Computed values

Q: What does r²SCAN give for Y2PdGa6 (Fm-3m)?
A: The real part of the relative permittivity at 633 nm is 5.1 and the imaginary part of the dielectric function at 633 nm is 32.